Computed values

According to HSE06+SOC, p-type carriers in orthorhombic La2OTe2 in Ibam has a maximum S²σ/τ at 300 K of 2.8 ×10¹⁰ W/(m K² s), a maximum S²σ/τ at 600 K of 8.9 ×10¹⁰ W/(m K² s) and a maximum S²σ/τ at 900 K of 17 ×10¹⁰ W/(m K² s).
According to HSE06+SOC, electrons in BeCdGe2As4 in I-4 has a maximum PF/τ at 300 K with a Seebeck coefficient of at least 100 μV/K in magnitude of 4.3 ×10¹⁰ W/(m K² s), a maximum PF/τ at 600 K with a Seebeck coefficient of at least 100 μV/K in magnitude of 14 ×10¹⁰ W/(m K² s) and a maximum PF/τ at 900 K with a Seebeck coefficient of at least 100 μV/K in magnitude of 53 ×10¹⁰ W/(m K² s).
According to r2SCAN+SOC, free carriers (electrons) in monoclinic HfO8P2Sn in C2/m has a maximum S²σ/τ at 300 K of 18 ×10¹⁰ W/(m K² s), a maximum S²σ/τ at 600 K of 24 ×10¹⁰ W/(m K² s) and a maximum S²σ/τ at 900 K of 25 ×10¹⁰ W/(m K² s).
According to r2SCAN+SOC, p-type carriers in trigonal caesium aluminium molybdate in P-3m1 has a maximum S²σ/τ at 300 K of 7.8 ×10¹⁰ W/(m K² s), a maximum S²σ/τ at 600 K of 19 ×10¹⁰ W/(m K² s) and a maximum S²σ/τ at 900 K of 25 ×10¹⁰ W/(m K² s).
At the HSE06+SOC level, free carriers (electrons) in monoclinic Ga2Se2Te in Cc shows a maximum PF/τ at 300 K with a Seebeck coefficient of at least 100 μV/K in magnitude of 5.0 ×10¹⁰ W/(m K² s).
At the r2SCAN+SOC level, p-type carriers in tetragonal SnSr3Te4 in P4/mmm (remark: The undoped crystal's own electrons and holes change the coefficient by 10 μV/K or more up to 10¹⁸ per cm³ at 900 K, and the second set's often at heavier doping and lower temperature too. Those values hang on the gap, and on giving electrons and holes the same relaxation time. r2SCAN usually makes a gap too narrow. HSE06 gives these bands a gap of 1.06 eV) shows a maximum PF/τ at 300 K with a Seebeck coefficient of at least 100 μV/K in magnitude of 8.6 ×10¹⁰ W/(m K² s) and a maximum PF/τ at 600 K with a Seebeck coefficient of at least 100 μV/K in magnitude of 16 ×10¹⁰ W/(m K² s).
At the HSE06+SOC level, p-type carriers in orthorhombic Ca2GeS4 in Pnma shows a maximum S²σ/τ at 300 K of 13 ×10¹⁰ W/(m K² s) and a maximum S²σ/τ at 600 K of 20 ×10¹⁰ W/(m K² s).
According to r2SCAN+SOC, free carriers (electrons) in monoclinic CuGaSTe in Cc has a maximum S²σ/τ at 300 K of 7.8 ×10¹⁰ W/(m K² s), a maximum S²σ/τ at 600 K of 28 ×10¹⁰ W/(m K² s) and a maximum S²σ/τ at 900 K of 50 ×10¹⁰ W/(m K² s).
According to HSE06+SOC, free carriers (electrons) in orthorhombic As3BiGa4 in Amm2 has a maximum PF/τ at 300 K with a Seebeck coefficient of at least 100 μV/K in magnitude of 2.2 ×10¹⁰ W/(m K² s) and a maximum PF/τ at 600 K with a Seebeck coefficient of at least 100 μV/K in magnitude of 4.8 ×10¹⁰ W/(m K² s).
At the r2SCAN+SOC level, electrons in VN in I41md (remark: The undoped crystal's own electrons and holes change the coefficient by 10 μV/K or more up to 10¹⁹ per cm³ at 300 K, up to 10²⁰ at 600 K and up to 10²¹ at 900 K, and the second set's often at heavier doping and lower temperature too. Those values, of which some even have their sign reversed, hang on the gap, and on giving electrons and holes the same relaxation time. r2SCAN usually makes a gap too narrow. HSE06 gives these bands a gap of 0.34 eV) shows a maximum S²σ/τ at 300 K of 37 ×10¹⁰ W/(m K² s), a maximum S²σ/τ at 600 K of 91 ×10¹⁰ W/(m K² s) and a maximum S²σ/τ at 900 K of 110 ×10¹⁰ W/(m K² s).
According to HSE06+SOC, p-type carriers in triclinic Au2BaSSe3Sn in P1 has a maximum S²σ/τ at 300 K of 3.6 ×10¹⁰ W/(m K² s), a maximum S²σ/τ at 600 K of 9.2 ×10¹⁰ W/(m K² s) and a maximum S²σ/τ at 900 K of 15 ×10¹⁰ W/(m K² s).
At the r2SCAN+SOC level, p-type carriers in orthorhombic AsBePSn in I212121 (remark: The undoped crystal's own electrons and holes change the coefficient by 10 μV/K or more up to 10¹⁸ per cm³ at 900 K, and the second set's often at heavier doping and lower temperature too. Those values hang on the gap, and on giving electrons and holes the same relaxation time. r2SCAN usually makes a gap too narrow. HSE06 gives these bands a gap of 1.33 eV) shows a maximum PF/τ at 300 K with a Seebeck coefficient of at least 100 μV/K in magnitude of 6.4 ×10¹⁰ W/(m K² s) and a maximum PF/τ at 600 K with a Seebeck coefficient of at least 100 μV/K in magnitude of 29 ×10¹⁰ W/(m K² s).